Calculated properties

crystal	symmetry	case	functional	substitutional energy [eV]
K2NiF4-type Ca2SiO4	I4/mmm	Se substituting for O (next to 2 Si), 1 in 20	DFT-r2SCAN	8.02